Calculated properties

| compound | space group | method | mean imaginary relative permittivity ε″ due to interband transitions in the 800–2500 nm range | mean absorption cross section per unit volume of a small sphere in water at wavelengths from 700 to 1350 nm [μm² per μm³] | mean absorption cross section per unit volume of a small sphere in water at wavelengths from 400 to 700 nm [μm² per μm³] |
|---|---|---|---|---|---|
| Ca6Zn2In | P-62m | r2SCAN+rVV10 | 37.3 | 5.9 | 36.4 |
| Hf2Sn | Pnma | r²SCAN | 35.0 | 4.7 | 13.0 |
| Ga2 Sb2 Te5 | P-3m1, trigonal | r²SCAN | 39.8 | 3.0 | 9.6 |